DFT results

| Compound | Space group | System | Theory | Remark | Result |
|---|---|---|---|---|---|
| GaAl7O12 | R-3 | - | r2SCAN | - | band gap pressure coefficient 48.6 meV/GPa; calculated band-gap deformation potential dE_g/d ln V -12.3 eV; bulk modulus 254 GPa |
| SrPb2Te3 | P-3m1 | - | SCAN+rVV10 | - | harmonic average of the effective mass of holes over crystal directions 0.239 m₀ |
| Mo3Al8 | C2/m | - | MS-PBEl | - | electronic density of states near the Fermi level (within about 0.4 eV) 0.170 states/eV per atom |
| MoFe2B4 (011) | Immm | terminated by Fe over B | r2SCAN | - | E_vac − EF 4.5 eV |
| Pb2EuSbO6 | R-3 | - | r2SCAN | - | formation enthalpy -1.9 eV atom⁻¹ |
| NiAuBi2 (0001) | P-3m1 | terminated by half a plane of Au over Bi | r2SCAN | - | E_vac − EF 4.4 eV |
| Ca2In5Bi5 | C2/m | - | r²SCAN+rVV10 | - | reflectivity at 450 nm 66 %; reflectivity at 550 nm 66 %; reflectivity at 633 nm 64 %; reflectivity at 650 nm 64 % |
| YCu8Al4 | I4/mmm | - | r2SCAN | - | density of states at the Fermi energy 0.36 per eV per atom |
| Cd5S2Te3 (100) | Imm2 | 8.8 Å thick layer | HSE06 | - | calculated Eg^dir 2.347 eV |
| CuAlSnF7 | P1 | - | r²SCAN+rVV10 | the magnetic order is undecided | magnetic moment 0.0 Bohr magnetons per atom |
| Ce2PuSb2N2 | C2/m | - | r2SCAN | - | formation enthalpy -1.4 eV atom⁻¹ |
| AgCdCr4Se8 | F-43m | - | r2SCAN | - | EFG tensor eigenvalue Vzz for Ag 0.00 ×10²¹ V/m²; EFG tensor eigenvalue Vzz for Cd 0.00 ×10²¹ V/m²; EFG tensor eigenvalue Vzz for Cr -0.88 ×10²¹ V/m²; EFG asymmetry parameter η at the Cr site 0.00; magnitude of the Cr quadrupole coupling constant 3.20 MHz; highest nuclear quadrupole resonance frequency of chromium 1.60 MHz |
| ScRhAl5 | P4/mmm | - | r2SCAN | - | plasma frequency 4.97 eV; root mean square (RMS) electron velocity on the Fermi surface 7.30 ×10⁵ m/s; ρ0 × λ 15.1 ×10⁻¹⁶ Ω m²; ωp,min 4.10 eV; highest plasma frequency ωp in any direction 5.36 eV; resistivity–mean free path product along the best axis 13.3 ×10⁻¹⁶ Ω m² |
| Ag5F4Br | I4/m | - | r2SCAN | - | mean atomic volume 16 Å³ per atom |
| KCu2P | I41/amd | - | r2SCAN | - | E above hull 86 meV atom⁻¹; cohesive energy (E_coh) 3.24 eV atom⁻¹; D_calc 3.47 g/cm3 |
| Ti2InN | R3m | - | r2SCAN | without LO-TO splitting | ω_max(Γ) 570 1/cm |
| Sr4AsNTe | Cmcm | - | r²SCAN+rVV10 | - | B0 46 GPa |
| scheelite-type HfGeO4 | - | - | HISS | - | calculated Eg^dir 7.539 eV |
| Ag(001) on top of SrO(001) (rock salt type) | - | - | r²SCAN+rVV10 | this method failed a lab check: a work of adhesion's change between two substrates | ideal work of separation 0.72 J/m2; interfacial work of adhesion (bounded above by 2γ of the metal) 0.72 J/m2; wetting angle 117 degrees |
| Zr2Ni3Rh3 | Pmmm | - | r2SCAN | - | B0 202 GPa |
| K2Mg(CO3)2 | R-3m | - | MS2 | - | shear modulus of a randomly oriented polycrystal 28.3 GPa; polycrystalline elastic modulus E 73.4 GPa; isotropic transverse contraction ratio 0.298; C11 174 GPa; C12 53.6 GPa; C13 28.7 GPa |
| Ti3IrO | Cmcm | - | r²SCAN+DMFT at 600 K with a fixed double counting | - | magnetic-ion share of the DMFT DOS at the gap edge where that share is smaller (0 if gapless or if a wide band sets the gap) 0.00 % |
| Ca2AlVO6 | C2/m | - | r2SCAN | - | hole effective mass along the b axis 1.1 m₀; effective hole mass along the crystallographic c axis 1.2 m₀; effective mass of holes normal to the (100) plane 29 m₀ |
| TiSn(PO4)2 | P21/m | - | r2SCAN | - | conduction-band effective mass 8.30 m₀ |
| CoNiAl2 | Amm2 | - | PBEsol | - | optical reflectance for 589 nm light 40.61 %; refractive index at 589 nm 2.547; k at 589 nm 2.138; refractive index at 193 nm 1.547; k at 193 nm 2.546 |
| BaLaIr | P3m1 | - | PBEsol | - | formation enthalpy -0.3 eV atom⁻¹ |
| Ba5InAl5 | P-6m2 | - | r2SCAN | - | Ba 5d partial density of states at the Fermi level per eV per Ba atom 0.47; In 5s partial density of states at the Fermi level per eV per In atom 0.007; In 5p partial density of states at the Fermi level per eV per In atom 1.26; Al 3p partial density of states at the Fermi level per eV per Al atom 0.33 |
| SnCdSSe | P2/m | - | r2SCAN | - | formation enthalpy -0.5 eV atom⁻¹ |
| Rb2Te3 | Pnma | - | r²SCAN+rVV10 | - | single-crystal elastic constant C44 9.5 GPa; single-crystal elastic constant C55 15.3 GPa; single-crystal elastic constant C66 8.8 GPa |
| Na2Gd2Ti3O10 | I4/mmm | - | r2SCAN | - | mean atomic volume 12 Å³ per atom |
| FePt12Ga3 | P4/mmm | - | r2SCAN | - | magnitude of the Fe spin magnetic moment with spin-orbit coupling 3.62 μB |
| LiVOsPb | F-43m | - | vdW-DF-cx | - | Poisson's ratio (Voigt–Reuss–Hill average) 0.402; speed of sound (longitudinal, polycrystalline) 4.184 km s⁻¹; polycrystalline shear wave velocity 1.693 km s⁻¹; Debye temperature derived from elastic moduli 228.6 K |